First-principles data

* Rb2TbScTe4 (space group P2/m), Tb vacancy, in the growth that favours it most: r2SCAN+rVV10 with HSE06 band edges (remark: further charges may be stable) defect formation energy of the +1 charge state for EF at the valence band edge 1.62 eV, defect formation energy of the -1 charge state for EF at the valence band edge 3.04 eV, defect formation energy of the -2 charge state for EF at the valence band edge 3.53 eV, defect formation energy of the -3 charge state for EF at the valence band edge 4.53 eV
* CoAuIn (space group Imma): PET-OMat-S (machine-learned potential) average volume per atom 18.8 Å³/atom
* Y8PdTe4Se3 (space group R-3m): r2SCAN+rVV10 electronic density of states N(EF) with SO coupling 0.41 per eV per atom
* Ca5MoN5 (space group Pbcm): DFT (r2SCAN) bulk/shear modulus ratio 1.67, longitudinal speed of sound 6.87 km s⁻¹, transverse sound velocity 3.97 km s⁻¹, Debye velocity 4.40 km s⁻¹, Debye temp. 521 K, κL,min 1.3 W m-1 K-1
* MnCo2Ni2 (space group C2/m): DFT (LDA) (remark: doubtful: it includes the strain energy of another functional's geometry) formation enthalpy 0.07 eV per atom
* SrCoGa4 (space group Pmma), (001)-oriented surface, top layer Sr, then 2 Ga: DFT (r2SCAN) azimuthally averaged tensile surface stress 0.7 N/m
* C4H8N2O2S (space group P-1): r2SCAN+rVV10 CB effective mass me* at 8° from the a* direction 2.7 m_0, electron effective mass me* (8° off the b-axis) 3.8 m_0, electron effective mass at 4° from the normal to the ab plane 38 m_0
* FeBr2F2 (space group Cmmm): hybrid DFT (HSE06) max. abs. magnetic moment per Fe atom (within atomic spheres) 3.98 Bohr magnetons, max. abs. magnetic moment per F atom (within atomic spheres) 0.18 Bohr magnetons